First-principles data

[DFT (r2SCAN)] K2Tl2IrO6 in C2/m: mean atoms-in-molecules (AIM) charge on K = 0.85 e, mean atoms-in-molecules (AIM) charge on Tl = 1.34 e, mean atoms-in-molecules (AIM) charge on Ir = 1.93 e, mean atoms-in-molecules (AIM) charge on O = -1.05 e
[DFT (r2SCAN)] Ba4Zn3Ga in Pmm2: C44 = 11.6 GPa, C55 = 7.0 GPa, C66 = 7.6 GPa
[PBE0] wurtzite AlN in P63mc, C on N's site next to Y on Al's site (remark: C_N–Y_Al(+4) may not be converged; C_N(+4) may not be converged): binding energy for C_N⁺⁴ + Y_Al⁰ → (C_N-Y_Al)⁺⁴ (> 0 is attractive) = 1.38 eV
[r2SCAN+rVV10] C10H6AgNO2 in C2/c: density-of-states mass m_d* for holes = 14 mₑ, 300 K effective density of valence-band states N_V = 1.4e+21 cm⁻³, VB1–VB2 splitting = 0.00 eV
[rev-vdW-DF2] ZrMo2O8 in C2/m, +1.6% uniaxial strain along [001] (remark: doubtful): reciprocal of the direction-averaged inverse hole effective mass = 2.806 mₑ
[GLLB-SC] Ti3Pt3GeSi2 in Imm2: calculated E_gap = 1.49 eV
[DFT (r2SCAN)] CaYNi2In4 in Amm2: C44 = 34.6 GPa, C55 = 45.9 GPa, C66 = 70.0 GPa
[hybrid DFT (HSE06)] Na6Be8O11 in P-1: calculated E_gap = 5.35 eV
[DFT (r2SCAN)] Nb2PtSi2 in C2/m, neutral Si-site vacancy (next to 7 Nb, 1 Pt and 1 Si), 30 atoms per supercell: mean outward displacement of first-shell atoms from the defect site = -0.192 Å, largest displacement of a host atom = 2.075 Å
[DFT (r2SCAN)] NaSrCaAu2 in P42/mnm: calculated E_gap = 0.00 eV
[DFT (r2SCAN)] CuFeSe4 in P21/c: principal component of the electric field gradient at the copper site = 0.80 ×10²¹ V/m², quadrupole asymmetry parameter for copper = 0.80, magnitude of C_Q(Cu) = 4.24 MHz, highest nuclear quadrupole resonance frequency of copper = 2.33 MHz, principal component of the electric field gradient at the iron site = 9.53 ×10²¹ V/m², quadrupole asymmetry parameter for iron = 0.29
[CCSD(T) embedded in RPA+] GaN, Pt migration by the interstitial mechanism, wurtzite, charge 0 (remark: this method missed its lab check): diffusion barrier in the (0 0 1) plane = 1.12 eV
[r2SCAN+U] Co2HAsO6 in P1: calculated E_gap = 1.26 eV
[hybrid DFT (HSE06)] Sr3Mg2Cu2P4 in P-3m1: calculated E_gap = 0.98 eV
[PET-OMAD-S (machine-learned potential)] PbN3Cl in P21/m: bulk modulus B = 43 GPa
[r2SCAN+rVV10] Ba2CuBr6 in P21/c: effective mass of electrons at an angle of 14° to the normal of the ab plane = 8.6 mₑ, electron mass 14° off the a-axis = 21 mₑ, effective mass of electrons along the crystallographic b axis = 26 mₑ